DFT results

r²SCAN with HSE06 band edges predicts that a bismuth-on-tungsten antisite (Bi_W) in Aurivillius-phase W2Bi2O9 (space group Pbcn) has a FWHM at room temperature of the luminescence from electron capture by a centre of charge 0 of 0.68 eV. HSE06 with spin–orbit coupling gives conduction-band electrons in InSbS (space group Cm) a S (600 K, doping 1e+18 cm⁻³) of -461 μV/K, a S (600 K, doping 1e+19 cm⁻³) of -273 μV/K, a S (600 K, doping 1e+20 cm⁻³) of -132 μV/K and a S (600 K, doping 1e+21 cm⁻³) of -66 μV/K. r²SCAN+rVV10 gives Rb2MnU2Se6 (rubidium manganese uranium selenide) (space group C2/m) a mean Rb Bader volume of 29.2 Å³, a mean Mn Bader volume of 13.3 Å³, a mean U Bader volume of 20.7 Å³ and a mean Se Bader volume of 36.9 Å³. WC predicts that CoNi3Si4 (cobalt nickel silicide) (space group Pmc21) (-4.5% biaxial strain in the (001) plane) has a density of states within about 0.4 eV of the Fermi energy of 0.286 states/eV per atom. r²SCAN gives full-Heusler MnFe2Ge a mean Fe Bader volume of 11.6 Å³, a mean Mn Bader volume of 10.8 Å³ and a mean Ge Bader volume of 14.6 Å³. r²SCAN+U shifted to the HSE06 gap gives CuMnFeO4 (copper manganese iron oxide) (space group P4122) a refractive index in the long-wavelength limit of 3.68, an optical permittivity ε_opt of 13.5, a refractive index at 589 nm of 2.15, a Δn(λ → ∞) of 0.305, a Δn at 589 nm of 0.163 and an E_onset (direct absorption, α = 1/μm) of 0.76 eV. r²SCAN predicts that Y2H2S (space group P-3m1) has a bulk resistivity times mean free path along the axis where the product is largest of 31.7 ×10⁻¹⁶ Ω m². rVV10 predicts that a lithium sulfide(010) slab (space group Pnma) (5.6 Å film) has a surface ionization potential (IP) of 5.32 eV. r²SCAN gives Li4Pd3Si (lithium palladium silicide) (space group R32) a mean interband ε″ (800–2500 nm) of 37. r²SCAN+rVV10 predicts that InSr2SbTe5 (space group Cmc21) has a mh* (∥ a) of 0.24 m_e, a hole mass parallel to the c-axis of 0.27 m_e and a hole effective mass along b of 5.0 m_e. r²SCAN+rVV10 predicts that NbB(111) grown on La2O2Se(0001) has a minimum interfacial distance of 1.95 Å and an interface dipole of 1.63 eV. r²SCAN shifted to the HSE06 gap gives SrMgBe2H8 (strontium magnesium beryllium hydride) (space group P-3) a n(E ⊥ c) at 589 nm of 1.82 and a real part of the refractive index for E ∥ c at 589 nm of 1.83. r²SCAN predicts that Ag4S3 (silver sulfide) (space group I41/amd) has an atomic volume of 24.2 Å^3/atom. r²SCAN+rVV10 gives Cd3Mg3Ag4Li2F18 (space group P4/mbm) a bulk modulus B of 92 GPa. TASK gives Al7Sb5As2 (space group R3m) an electron band mass of 0.25 m_e. r²SCAN predicts that LiCaSb (lithium calcium antimonide) (space group Pnma) has a total (electronic + ionic) dielectric constant of 16.7. r²SCAN with spin–orbit coupling predicts that conduction-band electrons in Lu3TaO7 (lutetium tantalum oxide) (space group P-1) has a maximum power factor per unit relaxation time (PF/τ) at room temperature of 9.3 ×10¹⁰ W/(m K² s), a maximum power factor per unit relaxation time (PF/τ) at 600 K of 17 ×10¹⁰ W/(m K² s) and a maximum power factor per unit relaxation time (PF/τ) at 900 K of 21 ×10¹⁰ W/(m K² s). r²SCAN with spin–orbit coupling gives CaFe4Al8 intermetallic (space group I4/mmm) a mL(Ca) with spins along the c direction of -0.002 μ_B and an orbital magnetic moment of calcium with spins along the a axis of -0.001 μ_B. r²SCAN gives Tl2SrO4 (space group Pnma) a root mean square displacement (RMSD) of Tl along the crystallographic a axis at 298 K of 0.081 Å, an rms vibrational amplitude of Tl in the b direction at 298 K of 0.076 Å, a u_rms of Tl along c at 298 K of 0.075 Å, a root mean square displacement (RMSD) of Sr along the crystallographic a axis at 298 K of 0.088 Å, an rms vibrational amplitude of Sr in the b direction at 298 K of 0.079 Å and a u_rms of Sr along c at 298 K of 0.086 Å. r²SCAN predicts that Ag3Al5 (space group Cm) has a stiffness coefficient c46 of -5.5 GPa. G0W0+BSE gives S (space group P3221) (+4.5% biaxial strain in the (11-20) plane, other dimensions held) a lowest direct exciton binding energy of 0.926 eV and a refractive index at λ = 589 nm from the Bethe–Salpeter equation of 2.372. When unstrained S (orthorhombic, Fddd) is measured, the refractive index is 2.04 (at 589 nm, anisotropic crystal). r²SCAN+rVV10 gives SiO2(100) [P41212] grown on SnO2(110), coincidence cell 2 a minimum interfacial distance of 1.66 Å. GGA-PBEsol predicts that SrAuIn intermetallic (space group Pnma) has an elastic Debye temperature θD of 176.3 K. mBEEF predicts that RuAsSe (space group P21/c) has a calculated bandgap energy of 0.73 eV. r²SCAN gives RuS3O9 (space group Cc) a slope of Eg versus pressure of 59.9 meV/GPa, a calculated band-gap deformation potential dE_g/d ln V of -1.76 eV, a calculated change in the smallest direct energy gap per unit volumetric strain of -1.66 eV and a bulk modulus −V(∂P/∂V) of 29.3 GPa. r²SCAN gives WIrTiAl intermetallic (space group F-43m) (on the lattice of NbIrTiAl) a density of states within about 0.2 eV of the Fermi energy of 0.695 states/eV per atom, an average Fermi velocity of 3.365 10⁵ m/s, a spin polarisation in the vicinity of the Fermi level of -34.48 % and a largest atomic spin magnetic moment of 1.219 μ_B. r²SCAN+rVV10 gives C23H28NO3P (space group P1) a formation energy relative to the convex hull of 180 meV atom⁻¹, a cohesive energy of the solid of 4.81 eV/atom and a theoretical density of 1.31 g/cc. HSE06 gives a lutetium atom occupying a scandium lattice site (Lu_Sc) in a sheet of scandium oxybromide (1 in 8) a lattice parameter a of 3.579 Å, a cell length b of 3.966 Å, a vertical distance between the top and bottom atoms of 5.908 Å, an average nearest-neighbor distance at the 4-coordinate dopant site of 2.216 Å and a relative variation of the area per atom of 1.163 %. r²SCAN+rVV10 predicts that Y5Te7 (yttrium telluride) (space group C2/m) has a bulk resistivity times mean free path along the axis where the product is largest of 258 ×10⁻¹⁶ Ω m². r²SCAN predicts that SrLaMgTaO6 (space group Pc) has a Fröhlich coupling constant α for electrons of 4.14, an electron-polaron binding energy Eb of 297 meV, an electron polaron mass of 5.7 m_e and a ⟨ħω_LO⟩ of 67 meV. r²SCAN+rVV10 predicts that Cs2SiF6 (space group Fm-3m) has an electron effective mass for density of states calculations of 0.52 m_e, a smallest splitting between the lowest and next conduction bands near the conduction band minimum of 1.23 eV, a lightest principal electron mass of 0.53 m_e, a heaviest principal electron mass of 0.53 m_e, an abs(Ec↑ − Ec↓) of 0.00 eV and an energy separation to the next conduction band at the CBM of 1.30 eV. r²SCAN gives Fe3GeN (space group Cmcm) a theoretical density of 7.50 g/cc.